crystal, space group, functional, unit-cell volume [Å³], number of formula units Z
Bi2GaSb3Te9, "Cm, monoclinic", r2SCAN+D3(BJ), 985.4, 2
Y3TaS7, Cmcm, DFT-PBEsol, 985.2, 4